* InPdZrLi (F-43m), start: r²SCAN: G0W0@r2SCAN smallest vertical quasi-particle gap at the G₀W₀ level with an r²SCAN reference 1.47 eV, minimum direct gap minus fundamental gap from G0W0 on top of r2SCAN 0.61 eV